Simulation summary

formula	symmetry	system	functional	remark	result
V$_4$C	I4$_1$/amd	-	HSE03+SOC	-	D(E) averaged from about 0.2 eV below to about 0.2 eV above E$_F$ 0.378 states/eV per atom
monoclinic zirconium oxide	-	$\mathrm{Al_{Zr}}$-$\mathrm{V_{O}}$ associate	HSE06	-	E(2+/1+) - E$_{VBM}$ 0.69 eV; E$_{CBM}$ - E(2+/1+) 4.52 eV; E(1+/0) - E$_{VBM}$ 4.22 eV; donor ionization energy (1+/0) 0.99 eV; acceptor ionization energy (0/1-) 4.56 eV; E$_{CBM}$ - E(0/1-) 0.65 eV
RhRu$_3$Y$_2$Si$_4$	P$\bar{4}$m2	-	r2SCAN	-	ρλ product along the least favorable axis 17.3 ×10⁻¹⁶ Ω m²
Ru$_2$Ca$_2$Ge$_2$C	C2/m	-	r2SCAN	-	PDOS(E$_F$) of calcium 3d orbitals per eV per atom of Ca 0.24; PDOS(E$_F$) of ruthenium 4d orbitals per eV per atom of Ru 0.51; PDOS(E$_F$) of germanium 4s orbitals per eV per atom of Ge 0.035; PDOS(E$_F$) of germanium 4p orbitals per eV per atom of Ge 0.23; PDOS(E$_F$) of carbon 2p orbitals per eV per atom of C 0.17
BaCaAg2P2	P-3m1	-	r2SCAN	-	average on-site force constant of Ba 67 N/m; average on-site force constant of Ca 63 N/m; average on-site force constant of Ag 72 N/m; average on-site force constant of P 92 N/m
CuHf$_3$N	Cmcm	-	r2SCAN	-	intraband plasma frequency 3.41 eV; RMS Fermi velocity 3.40 ×10⁵ m/s; electrical resistivity times electron MFP 16.4 ×10⁻¹⁶ Ω m²; ħω_p,min 2.75 eV; ω$_p$,max 4.42 eV; ρ$_{0λ}$ along the best axis 10.9 ×10⁻¹⁶ Ω m²
BiAgSb$_2$Te$_4$	Cmmm	-	r2SCAN	-	volume per atom 30.3 Å³ per atom
zirconium(IV) fluoride	P2$_1$/c	$\mathrm{S_{F}}$, at (0.14, 0.66, 0.52) on a 4e lattice site	r2SCAN with HSE06 band edges	further charges may be stable	E(3+/2+) - E$_{VBM}$ 3.06 eV; E$_{CBM}$ - E(3+/2+) 4.79 eV; E(2+/1+) - E$_{VBM}$ 3.22 eV; E$_{CBM}$ - E(2+/1+) 4.62 eV; E(1+/0) - E$_{VBM}$ 3.60 eV; donor ionization energy (1+/0) 4.25 eV
rutile RuO$_2$(110)/zircon-type ZrSiO$_4$(100)	-	-	r2SCAN+rVV10	this method failed a lab check: work of separation	interfacial work of separation 0.856 J/m2
orthorhombic CaHfO3	Pnma	-	first-order quasi-harmonic phonons in HSE06 (with r2SCAN's k-mesh correction)	-	highest linear CTE in any direction at 300 K from HSE06 12.3 ppm/K
Ga$_2$BiCaO$_6$	R3	-	r2SCAN	-	number of electrons in occupied 6s states per Bi atom 1.5; Bi 6s-band center vs. VBM (occupied states) -8.64 eV; number of electrons in occupied 6p states per Bi atom 1.3; Bi 6p-band center vs. VBM (occupied states) -4.00 eV; number of electrons in occupied 4s states per Ga atom 0.5; Ga 4s-band center vs. VBM (occupied states) -6.34 eV
Ir$_5$NiNb$_2$	Amm2	-	r2SCAN	-	ΔE$_f$ -0.60 eV/atom
HoLiS$_2$	R$\bar{3}$m	-	r2SCAN	-	main component V$_{zz}$ of the EFG tensor at Li 0.022 ×10²¹ V/m²; η$_Q$(Li) 0.00; unsigned quadrupole coupling constant (QCC) of Li 0.021 MHz; position of the highest-frequency peak in the lithium NQR spectrum 0.010 MHz; main component V$_{zz}$ of the EFG tensor at S -0.27 ×10²¹ V/m²; η$_Q$(S) 0.00
IrCs$_2$O$_2$F$_4$	C2/m	-	r2SCAN	-	electron DOS mass m$_{de}$ 24 m₀; conduction band effective density of states N$_c$ at 300 K 3e+21 per cm³; CB1–CB2 separation within the CBM spin channel 0.27 eV; m$_{dh}$* 20 m₀; VB effective density of states at 300 K 2.3e+21 per cm³; separation of the two highest valence bands in the VBM spin channel 1.06 eV
Ti3Ni4Ge4	Immm	-0.5% biaxial strain in the (001) plane	PBEsol	-	volume per atom 13.4 Å³ per atom
Zn$_5$Au$_6$Zr	Cmmm	-	r2SCAN	-	volume per atom 16.5 Å³ per atom